Calculated properties

1. Cs3K3H4F2 (C2): DFT-PBEsol unit-cell volume (24 atoms) 600.8 Å³
2. Ir1 Ru8 (C2/m): DFT-r2SCAN cell volume 246.1 Å³, number of atoms in the cell 18